- SrAuTeO6 (C2): HSE06 max. abs. magnetic moment per Au atom (within atomic spheres) 0.34 Bohr magnetons, max. abs. magnetic moment per O atom (within atomic spheres) 0.23 Bohr magnetons
- Ba2NiReO6 (Fm-3m): HSE06 max. abs. magnetic moment per Ni atom (within atomic spheres) 1.76 Bohr magnetons, max. abs. magnetic moment per Re atom (within atomic spheres) 0.47 Bohr magnetons [experiment: Ba2NiReO6 (six-layer hexagonal, P3m1): ordered moment = 1.6 μB (for Ni, along c, neutron powder diffraction)]
- Rb2WBr4Cl2 (C2/m): HSE06 max. abs. magnetic moment per W atom (within atomic spheres) 1.20 Bohr magnetons
- CaVCl4 (C2/m): HSE06 max. abs. magnetic moment per V atom (within atomic spheres) 2.52 Bohr magnetons
- Bi2Cu(SeO3)4 (P21/c): HSE06 max. abs. magnetic moment per Cu atom (within atomic spheres) 0.74 Bohr magnetons
- CsSrHgF6 (Imma): HSE06 max. abs. magnetic moment per Hg atom (within atomic spheres) 0.35 Bohr magnetons, max. abs. magnetic moment per F atom (within atomic spheres) 0.17 Bohr magnetons
- C14H10CuN6O4 (Cc): HSE06 max. abs. magnetic moment per Cu atom (within atomic spheres) 0.77 Bohr magnetons
- Fr2Pt3O8 (C2/m): HSE06 max. abs. magnetic moment per Pt atom (within atomic spheres) 0.25 Bohr magnetons, max. abs. magnetic moment per O atom (within atomic spheres) 0.22 Bohr magnetons
- NiSeO4 (Cmcm): HSE06 max. abs. magnetic moment per Ni atom (within atomic spheres) 1.73 Bohr magnetons
- NiS2O6F2 (P-3): HSE06 max. abs. magnetic moment per Ni atom (within atomic spheres) 1.76 Bohr magnetons
- CeMn(PO4)2 (P-3m1): HSE06 max. abs. magnetic moment per Mn atom (within atomic spheres) 4.25 Bohr magnetons
- YCu6O8Cl (Fm-3m): HSE06 max. abs. magnetic moment per Cu atom (within atomic spheres) 0.72 Bohr magnetons
- Rb2AgHg2Cl8 (C2/m): HSE06 max. abs. magnetic moment per Ag atom (within atomic spheres) 0.39 Bohr magnetons, max. abs. magnetic moment per Cl atom (within atomic spheres) 0.12 Bohr magnetons
- GaV2O6 (Cm): HSE06 max. abs. magnetic moment per V atom (within atomic spheres) 0.70 Bohr magnetons
- B4C (P1): HSE06 max. abs. magnetic moment per C atom (within atomic spheres) 0.15 Bohr magnetons
- Mn(H2PO4)2·2H2O (P21/c): HSE06 max. abs. magnetic moment per Mn atom (within atomic spheres) 4.30 Bohr magnetons
- Rb3Mn2O8 (R-3m): HSE06 max. abs. magnetic moment per Mn atom (within atomic spheres) 0.50 Bohr magnetons
- Fe6O7F5 (P1): HSE06 max. abs. magnetic moment per Fe atom (within atomic spheres) 3.95 Bohr magnetons, max. abs. magnetic moment per O atom (within atomic spheres) 0.17 Bohr magnetons
- C11H12Cl4CuN2 (C2/c): HSE06 max. abs. magnetic moment per Cu atom (within atomic spheres) 0.67 Bohr magnetons
- CsCu2SnCl8 (P-1): HSE06 max. abs. magnetic moment per Cu atom (within atomic spheres) 0.34 Bohr magnetons, max. abs. magnetic moment per Cl atom (within atomic spheres) 0.11 Bohr magnetons
- La3MoO6 (R-3): HSE06 max. abs. magnetic moment per Mo atom (within atomic spheres) 1.83 Bohr magnetons
- Cs4CaMn3F12 (Im-3m): HSE06 max. abs. magnetic moment per Mn atom (within atomic spheres) 4.28 Bohr magnetons
- NiAlAtO6 (P42nm): HSE06 max. abs. magnetic moment per Ni atom (within atomic spheres) 1.70 Bohr magnetons
- CaCu2V2O8 (P21/c): HSE06 max. abs. magnetic moment per Cu atom (within atomic spheres) 0.75 Bohr magnetons